Simulation summary

Sc2In2BN5 [R3m, no. 160]
functional: PBEsol
unit cell volume (hexagonal axes, Z = 3): 317.4 Å³
volume per atom: 10.58 Å³

NiAu14Sn [Amm2, no. 38]
functional: r2SCAN
unit cell volume: 556.8 Å³
number of atoms in the cell: 32
volume per atom: 17.40 Å³

Al2Se2S [Imm2, no. 44]
functional: r2SCAN
unit cell volume: 243.8 Å³
number of formula units Z: 2

Hf2Zr3CN4 [R-3m, no. 166]
functional: PET-MAD-S 1.6 (machine-learned potential)
unit cell volume (hexagonal axes): 364.0 Å³
number of atoms in the cell: 30

Mg4IrCu3 [P4/mmm]
functional: PBEsol
unit cell volume: 119.4 Å³
number of atoms in the cell: 8

LuSc3S4 [Pm-3m, no. 221]
functional: PBE
unit cell volume (Z = 1): 146.2 Å³

TaFeCo [Imma]
functional: r2SCAN
unit cell volume: 156.7 Å³
number of formula units Z: 4
volume per atom: 13.06 Å³

MgHgW2O8 [P2, no. 3]
functional: PBEsol
unit cell volume: 144.6 Å³
number of formula units Z: 1